1. MgCdS₂ (#160): PET-OMAD-S (machine-learned potential) unit cell volume (hexagonal axes, 24 atoms) 567.4 Å³, volume per atom 23.64 Å³
2. ThTeSe (#198): r²SCAN unit cell volume (12 atoms) 406.3 Å³
3. In₂GaAlAs₃P (#8): PET-MAD-S 1.6 (machine-learned potential) unit cell volume (16 atoms) 397.5 Å³, volume per atom 24.84 Å³
4. CdHgZn2Se4 (Pm): Stillinger-Weber (force field) unit cell volume 201.7 Å³, number of formula units Z 1